Simulation summary

formula  space group  method  cell volume V (9 atoms) [Å³]
Pt3SSe5  P3m1  r²SCAN+rVV10  187.7